Calculated properties

r2SCAN run on In2AgMg4Ba (space group R-3m, #166) finished: indium 5p occupation number per atom = 3.6, centroid of the occupied In 5p PDOS (EF = 0) = -1.97 eV
r2SCAN+rVV10 run on TiHSeCl (space group R3m, #160) finished: chlorine 3p occupation number per atom = 5.3, centre of gravity of the occupied Cl 3p states with respect to the top of the valence band = -4.48 eV